Computed values

## tetragonal Bi2O3(110) surface (P-421c)
r2SCAN results
surface energy σ: 0.40 J m⁻²

## orthorhombic Zr2Ga2Al (Fdd2)
r2SCAN results
bulk modulus K: 122 GPa

## LiLa2ThS5 (Cmc21)
r2SCAN results
avg. Bader vol. (Li): 3.4 Å^3
avg. Bader vol. (La): 21.4 Å^3
avg. Bader vol. (Th): 21.4 Å^3
avg. Bader vol. (S): 28.2 Å^3

## orthorhombic TiOBr (Pmmn)
vdW-DF-cx results
spin moment per Ti atom: 0.00 μB

## monoclinic SrYAuSe3 (P21/m)
HSE06+SOC results
Seebeck coefficient S of the undoped material at 600 K: -233 μV/K
Seebeck coefficient S of the undoped material at 900 K: -188 μV/K

## orthorhombic Si2ON2 (Cmc21), at a temperature of 300 K
r2SCAN results
median free path of the heat carriers: 220 nm
median phonon group velocity (heat-carrying modes): 5.4 km s⁻¹
median τ_ph (heat carriers): 37 ps

## monoclinic SrCr2F6 (C2/m), at a temperature of 300 K
r2SCAN+U results
median free path of the heat carriers: 4.3 nm
median phonon group velocity (heat-carrying modes): 2.3 km s⁻¹
median τ_ph (heat carriers): 1.9 ps

## hexagonal Hf5Al3N (10-10) with a cubic RhSi (110) overlayer
r2SCAN+rVV10 results
work of interfacial separation: 3.44 J m⁻²
shortest film–substrate distance: 2.44 Å
work function of the film minus that of the substrate: 0.40 eV

## triclinic C14H10CuN4O6S2 (P-1)
HSE06 results
theoretical bandgap: 3.61 eV

## tetragonal VCo3Ga4 (P4/mmm)
PBEsol results
softest optical mode frequency at q = 0 (negative if unstable): 93.30 cm^-1

## tetragonal ZrNbSi (I4/mmm)
PBEsol results
bulk modulus K: 162 GPa

## orthorhombic BiCuO3 (Pnma), at a temperature of 300 K
r2SCAN results
κ_L ∥ a (within one 100 nm grain): 2.6 W/m·K
lattice thermal conductivity along the b axis within a single 100 nm grain: 5.0 W/m·K
phonon thermal conductivity in the c direction inside one 100 nm grain: 2.3 W/m·K